Calculated properties

formula	symmetry	system	functional	remark	result
Pb4Al6O12Te	I-43m	-	DFT-PBEsol	-	effective mass of electrons 0.77 m0
Ni2Sn3	R-3c	(0001) face, film thickness 10.9 Å	DFT-r2SCAN	-	surface energy per unit area 1.5 J/m2
Y3RuGa3	C2/m	-	DFT-r2SCAN	metallic, and in good metals electrons carry most of the heat	bulk modulus divided by modulus of rigidity 2.33; longitudinal sound velocity vL 4.53 km s⁻¹; transverse acoustic velocity 2.37 km s⁻¹; average sound velocity 2.65 km s⁻¹; Debye characteristic temperature 282 K; κph,min 0.66 W/(m·K)
3R-MoSeS	R3m	-	DFT-r2SCAN	signs depend on the cell's orientation	second-order non-linear optical coefficient d33 -68.0 pm/V; second-order non-linear optical coefficient d31 -6.72 pm/V; second-order non-linear optical coefficient d22 -0.11 pm/V